Computed values

BSiGeAs (I212121), 1 + 1 superlattice by PET-MAD-S 1.6 (machine-learned potential) -> cell volume per atom 17 Å³ per atom
Zr5Sc (Cm), 0.5 GPa by GGA-PBEsol -> N(E) within ~0.2 eV of EF 0.774 states/eV per atom
GaTe monolayer on an As(0001) electrode by r²SCAN+rVV10 -> unrelaxed W_sep 0.213 J m⁻², interfacial spacing 3.776 Å, work function Φ of the contact 4.338 eV, change in E_vac after adding the 2D layer -0.157 eV
CaSc2In3 (P4/mmm), (110) surface, 10.1 Å film by r²SCAN -> mean nearest-neighbour distance 3.089 Å, slab thickness between the outermost nuclei 8.407 Å, shortest interatomic distance 3.005 Å
AgCd2AlS4 (I-42m), Sn substituting for Al, 1 in 4 by r²SCAN+D3(BJ)-ATM -> energy of substitution 3.1 eV
BeAg2GeO4 (I-4) by HSE -> electronic dielectric constant 3.91, index of refraction 1.98, double refraction 0.026, normal-incidence reflectivity from ε∞ 0.108, electronic polarisability 11.1 Å³ per formula unit
Gd5As2O10F (P1) by r²SCAN -> hull distance 0.0 meV/atom, energy of cohesion 6.22 eV atom⁻¹, calculated density 6.86 g/cc
SnRh2MgO6 (R3) by r²SCAN shifted to the HSE06 gap -> direct absorption edge (α = 1 μm⁻¹) 3.13 eV, calculated absorption onset energy minus bandgap 0.08 eV, direct absorption edge (α = 10 μm⁻¹) 3.29 eV, direct-transition absorption coefficient α(589 nm) 0.00 per μm, theoretical maximum power conversion efficiency of a 0.5 μm thick solar cell from direct absorption 3.3 %
NaK2BO3 (C2) by r²SCAN shifted to the HSE06 gap -> refractive index n (λ → ∞) 1.55, electronic dielectric constant 2.40, index of refraction at 589 nm 1.56, long-wavelength Δn 0.040, optical birefringence at 589 nm 0.044, νd 50
Mo6TaZr (Amm2) by HSEsol -> calculated band gap Eg 0.0 eV
Sr3NaCl7 (Cmcm) by r²SCAN+rVV10 -> hull distance 63 meV/atom, energy of cohesion 4.19 eV atom⁻¹, calculated density 2.80 g/cc
ScTi2N3 (Immm) by r²SCAN -> abs(CQ) for Ti 7.33 MHz, frequency of the uppermost Ti NQR line 1.57 MHz
LaY2Mg6 (P6/mmm) by r²SCAN -> C11 88.9 GPa, C12 18.2 GPa, C13 20.2 GPa, C33 55.5 GPa, C44 19.2 GPa
La2Ni4GeP3 (Cmm2) by r²SCAN+SOC -> N(E) within ~0.4 eV of EF 0.509 states/eV per atom
BaZn3Sn4O12 (Im-3), Sn on Zn's site by r²SCAN with HSE06 band edges (remark: further charges may be stable) -> ε(2+/+) − Ev 2.93 eV, Ec − ε(2+/+) 0.03 eV, ε(+/0) − Ev 2.95 eV, Ec − ε(+/0) 0.01 eV
SiC (P-6m2) by evGW0@r²SCAN -> calculated lowest direct bandgap 2.856 eV; vs experiment: SiC (cubic, F-43m): smallest direct gap = 6.0 eV (300 K)
HfScCuSe4 (Imma) by r²SCAN -> Pugh's ductility index (B/G) 2.35, longitudinal wave velocity 4.28 km/s, transverse speed of sound 2.23 km/s, average elastic wave velocity vm 2.49 km/s, Debye temperature TD 261 K, minimal lattice thermal conductivity (k_min) 0.60 W/m·K
HfO2(010) [Pbca] covered by tetragonal BaWO4(101) by r²SCAN+rVV10 with HSE06 band edges -> ΔEv (BaWO4 relative to HfO2) -0.92 eV, ΔEc (BaWO4 relative to HfO2) -0.71 eV
Ni2ZrP2 (I4/mmm) by r²SCAN -> lowest zone-center optical phonon frequency (negative if imaginary) 150.2 1/cm
cubic Cu15Si4(110)/cubic Sc2O3(110) interface by r²SCAN+rVV10 (remark: this method failed a lab check: work of separation) -> work of separation 1.56 J m⁻²
Pt2CsSe3 (R-3m) by r²SCAN+SOC (remark: The undoped crystal's own electrons and holes change the coefficient by 10 μV/K or more up to 10¹⁹ per cm³ at 900 K, and the second set's often at heavier doping and lower temperature too. Those values, of which some even have their sign reversed, hang on the gap, and on giving electrons and holes the same relaxation time. r2SCAN usually makes a gap too narrow. HSE06 gives these bands a gap of 1.59 eV) -> Seebeck coefficient at zero doping and 600 K with 1/τ(E) ∝ DOS(E) -871 uV/K, Seebeck coefficient at zero doping and 900 K with 1/τ(E) ∝ DOS(E) -597 uV/K
Nb4Ta3C7 (R-3m), P_C (site 2 of 4), 4.76% P-doped by r²SCAN -> N(E) within ~0.4 eV of EF 0.333 states/eV per atom
Ga3RhZr3Ge2 (P-62m) by PBEsol+DMFT -> maximum dynamically screened moment of a d shell in the paramagnetic state 0.067 μ_B, instantaneous d-shell moment (maximum over sites) 1.183 μ_B, effective mass enhancement 1.008
ScGeTaO6 (P42nm) by r²SCAN -> electron effective mass m* 1.12 m_0